DFT results

With r2SCAN+rVV10, we obtain for tetragonal Al2GaGeIr4K (P4/nmm) a bulk modulus of 60 GPa.
Calculations on tetragonal Co2SiZn (P4/mmm) with r²SCAN yield a bulk modulus of 197 GPa.
Calculations on BaCaMgP2 (Cmc21) with r2SCAN+rVV10 yield a bulk modulus of 49 GPa.
With r2SCAN+U, we obtain for Ba4Fe3O10 (I4/mmm) a bulk modulus of 121 GPa.
With r²SCAN, we obtain for WRh8 (I4/mmm) a bulk modulus of 288 GPa.
With EAM (force field), we obtain for orthorhombic AgFeNi3 (Cmcm) a bulk modulus of 120 GPa.
Calculations on orthorhombic BaNiP2 (Pmma) with r²SCAN yield a bulk modulus of 44 GPa.
With r²SCAN, we obtain for tetragonal MgPd6W (P4/mmm) a bulk modulus of 190 GPa.
With r2SCAN+rVV10, we obtain for monoclinic C2H4F2O6Pb2S2 (C2/c) a bulk modulus of 49 GPa.
Calculations on hexagonal CsPZn (P63/mmc) with GGA-PBEsol yield a bulk modulus of 38 GPa.
Calculations on CuMnGaS3 (Cm) with r²SCAN yield a bulk modulus of 75 GPa.
With r²SCAN, we obtain for Cu6MnTaS8 (P-4m2) a bulk modulus of 43 GPa.
Calculations on hexagonal ordered Hf0.25Ti0.75B2 (P6/mmm) with r²SCAN yield a bulk modulus of 259 GPa.
Calculations on monoclinic C12H14N4O4Zn (C2/c) with r2SCAN+rVV10 yield a bulk modulus of 17 GPa.
Calculations on cubic BiK2NbO6 (Fm-3m) with PET-OMAD-S (machine-learned potential) yield a bulk modulus of 138 GPa.
With HSE06, we obtain for cubic Rh7Sn (Fm-3m) a bulk modulus of 261 GPa.
Calculations on tetragonal HfMgZn2 (P4/mmm) with r²SCAN yield a bulk modulus of 94 GPa.
Calculations on K2V3O8 (P4bm) with r2SCAN+U yield a bulk modulus of 42 GPa.
With r²SCAN, we obtain for monoclinic Fe2Nb9Ru (C2/m) a bulk modulus of 203 GPa.
Calculations on Ta3O (C2/m) with r²SCAN yield a bulk modulus of 247 GPa.
With r²SCAN, we obtain for rhombohedral Fe3Lu2Mo (R-3m) a bulk modulus of 114 GPa.
With r²SCAN, we obtain for rhombohedral PRh4Si (R-3m) a bulk modulus of 235 GPa.
Calculations on trigonal Cu2Pt7 (P-31m) with GGA-PBEsol yield a bulk modulus of 262 GPa.
With r²SCAN, we obtain for monoclinic AuPdY2 (P21/m) a bulk modulus of 90 GPa.